TmCuAs2 (space group P4/nmm) / r2SCAN meta-GGA / phonon energy below which half of the resistivity at 77 K lies 11 meV
antiperovskite Sc3SnC / r2SCAN meta-GGA / phonon energy below which half of the resistivity at 77 K lies 24 meV